1. C8H18ClLiN2O4 [Fdd2]: r2SCAN+rVV10 mean electron mass 4.40 m_e
2. Zn6Se5Te [P31m, trigonal]: DFT-r2SCAN mean electron mass 0.13 m_e